Crystal  Symmetry  Case  Method  Remark  Average high-frequency dielectric constant  Direction-averaged n(0)
lutetium selenide Lu$_2$Se$_3$  P2$_1$/m  -  DFT (PBEsol)  doubtful  9.416  3.068
magnesium cadmium telluride MgCd$_2$Te$_3$  Cmc2$_1$  -1.5% uniaxial strain parallel to [001]  DFT (PBEsol)  doubtful  7.295  2.701
gallium aluminum phosphide Ga$_2$Al$_5$P$_7$  Imm2  -  DFT (PBEsol)  -  8.907  2.984